First-principles data

| formula | space group | functional | remark | result |
|---|---|---|---|---|
| MnZn3 | Pm-3m | PBEsol | not the ground state | unit-cell volume 52.14 Å³; number of atoms in the cell 4 |
| Nd2AlO3 | Immm | PBEsol | - | unit cell volume (Z = 2) 163.9 Å³; volume per atom 13.66 Å³ |
| Hf3B2 | P4/mbm | PBEsol | - | cell volume V (Z = 2) 141.7 Å³ |
| YCu2Si | P6_3/mmc | r²SCAN | - | unit cell volume 132.2 Å³; number of formula units Z 2; volume per atom 16.52 Å³ |